{"formula": "hexagonal intermetallic Lu5In3", "sg": "P63/mcm", "xc": "vdW-DF2", "unit cell volume (Z = 2) [Å³]": 459.8}
{"formula": "NaCeS2", "sg": "R-3m", "xc": "PET-OMat-S (machine-learned potential)", "unit cell volume (hexagonal axes, Z = 3) [Å³]": 299.9, "volume per atom [Å³]": 24.99}
{"formula": "In2SiS", "sg": "R3m", "xc": "LDA", "unit cell volume (hexagonal axes) [Å³]": 315.0, "number of formula units Z": 3}
{"formula": "cubic intermetallic ErCd", "sg": "Pm-3m", "xc": "r2SCAN", "unit cell volume [Å³]": 50.02, "number of formula units Z": 1}
{"formula": "monoclinic Ag3SiP7", "sg": "P21/m", "xc": "r2SCAN", "unit cell volume [Å³]": 412.7, "number of atoms in the cell": 22}
{"formula": "Cu3AlAs2", "sg": "P63/mmc", "xc": "r2SCAN+rVV10", "unit cell volume (Z = 2) [Å³]": 186.7, "volume per atom [Å³]": 15.56}
{"formula": "tetragonal hafnium antimonide (Hf5Sb9)", "sg": "P4/n", "xc": "r2SCAN", "unit cell volume (28 atoms) [Å³]": 676.2, "volume per atom [Å³]": 24.15}
{"formula": "Ge3ZrO8", "sg": "Amm2", "xc": "PBE", "unit cell volume (24 atoms) [Å³]": 272.8, "volume per atom [Å³]": 11.37}
{"formula": "tetragonal intermetallic Co2Pt4AuNi", "sg": "P4mm", "xc": "PBEsol", "unit cell volume (8 atoms) [Å³]": 109.6}
{"formula": "Ni2Si", "sg": "I4/mmm", "xc": "PBEsol", "unit cell volume (Z = 2) [Å³]": 72.42}
{"formula": "tetragonal intermetallic Fe8Zn", "sg": "I4/mmm", "xc": "r2SCAN", "unit cell volume [Å³]": 214.7, "number of atoms in the cell": 18}
{"formula": "rhombohedral Sc3O3Se", "sg": "R-3", "xc": "r2SCAN", "unit cell volume (hexagonal axes) [Å³]": 626.2, "number of atoms in the cell": 42, "volume per atom [Å³]": 14.91}